With HSE06, we obtain for trigonal TiV3C2 (titanium vanadium carbide) [P3m1] a minimum optical phonon frequency ω_min at the Γ point (imaginary modes negative) of -281.4 cm^-1.
With PBEsol, we obtain for orthorhombic Ga6AlAsSb6 [Imm2] (ε_[100] = -1%, uniaxial) a minimum optical phonon frequency ω_min at the Γ point (imaginary modes negative) of 37.67 cm^-1.
With r2SCAN, we obtain for Ca3AlO [Pm-3m] (-1% uniaxial strain along [110]) a minimum optical phonon frequency ω_min at the Γ point (imaginary modes negative) of 148.6 cm^-1.
With r2SCAN, we obtain for tetragonal intermetallic CoPtCu [P4/nmm] a minimum optical phonon frequency ω_min at the Γ point (imaginary modes negative) of 70.79 cm^-1.
Calculations on tetragonal intermetallic BaMg2Ag3 [P4/mmm] with PET-OMat-S (machine-learned potential) yield a minimum optical phonon frequency ω_min at the Γ point (imaginary modes negative) of 52.92 cm^-1.
With AM05, we obtain for MgHfPd2 [Fm-3m] a minimum optical phonon frequency ω_min at the Γ point (imaginary modes negative) of 103.4 cm^-1.
With MACE-MPA-0 (machine-learned potential), we obtain for LiTlS [P3m1] a minimum optical phonon frequency ω_min at the Γ point (imaginary modes negative) of 98.25 cm^-1.
Calculations on trigonal ZrNb2MoS8 (zirconium niobium molybdenum sulfide) [P3m1] with r²SCAN+D3(BJ) yield a minimum optical phonon frequency ω_min at the Γ point (imaginary modes negative) of 17.55 cm^-1.
With r2SCAN, we obtain for tetragonal Pb2CaAsBr2Cl [P4/mmm] (in the unit cell of Pb2CaSbBr2Cl) a minimum optical phonon frequency ω_min at the Γ point (imaginary modes negative) of -94.52 cm^-1.
Calculations on Pb2Zn2STe2Se [Pm] with BEEF-vdW yield a minimum optical phonon frequency ω_min at the Γ point (imaginary modes negative) of 16.89 cm^-1.
With PBEsol, we obtain for monoclinic ordered Ga0.75Al0.25As [Cm] a minimum optical phonon frequency ω_min at the Γ point (imaginary modes negative) of 50.09 cm^-1.
With PBEsol, we obtain for tetragonal intermetallic Ta4Mo3 [I4/mmm] a minimum optical phonon frequency ω_min at the Γ point (imaginary modes negative) of 53.24 cm^-1.
With rev-vdW-DF2, we obtain for orthorhombic La3BiAs2 (lanthanum bismuth arsenide) [Immm] a minimum optical phonon frequency ω_min at the Γ point (imaginary modes negative) of 63.04 cm^-1.
Calculations on MnCo5Ni2 [I4/mmm] (on the lattice of MnCo5Pt2) with MACE-MPA-0 (machine-learned potential) yield a minimum optical phonon frequency ω_min at the Γ point (imaginary modes negative) of 55.79 cm^-1.
Calculations on rhombohedral H4GeNCl3 [R3] (external pressure of 1 GPa) with HSE06+D3 yield a minimum optical phonon frequency ω_min at the Γ point (imaginary modes negative) of 54.96 cm^-1.
Calculations on SrGeNb2O8 [C2/m] (-3% biaxial strain in the (001) plane, other dimensions held) with r2SCAN yield a minimum optical phonon frequency ω_min at the Γ point (imaginary modes negative) of 30.62 cm^-1.
Calculations on VW2 [I4/mmm] with PBEsol yield a minimum optical phonon frequency ω_min at the Γ point (imaginary modes negative) of 165.5 cm^-1.
Calculations on hexagonal HfZrTiN3 (hafnium zirconium titanium nitride) [P63mc] with PBEsol yield a minimum optical phonon frequency ω_min at the Γ point (imaginary modes negative) of 62.85 cm^-1, an ab-plane electron-phonon resistivity at 300 K of 35.58 μΩ·cm, a 300 K lattice-scattering resistivity along c of 9.099 μΩ·cm, an electron-phonon mass enhancement parameter λ of 0.385 and a 300 K electron mean free path of 7.714 nm.
With GFN1-xTB (tight binding), we obtain for tetragonal ordered AlAs0.8Sb0.2 [I-4m2] a minimum optical phonon frequency ω_min at the Γ point (imaginary modes negative) of -33.48 cm^-1.
Calculations on tetragonal intermetallic CaMg3Zn [I4mm] with SevenNet-0 (machine-learned potential) yield a minimum optical phonon frequency ω_min at the Γ point (imaginary modes negative) of 107.6 cm^-1.
Calculations on cubic carbon diselenide [Pa-3] with vdW-DF2 yield a minimum optical phonon frequency ω_min at the Γ point (imaginary modes negative) of 23.25 cm^-1.
Calculations on trigonal In2Al2PSb3 [P3m1] with PBEsol yield a minimum optical phonon frequency ω_min at the Γ point (imaginary modes negative) of 24.07 cm^-1, an average lattice thermal conductivity at 300 K of 5.420 W/mK and a Tr(κL)/3 at 300 K with zero isotopic mass variance of 5.444 W/mK.
Calculations on orthorhombic intermetallic Ti5NbIr6 [Immm] with PBEsol yield a minimum optical phonon frequency ω_min at the Γ point (imaginary modes negative) of 64.88 cm^-1.
With PBEsol, we obtain for monoclinic SrN3Br [P21/m] (in the unit cell of SrN3Cl) a minimum optical phonon frequency ω_min at the Γ point (imaginary modes negative) of 82.82 cm^-1, a mean clamped-ion dielectric constant of 3.713 and an orientationally averaged refractive index in the long-wavelength limit of 1.927.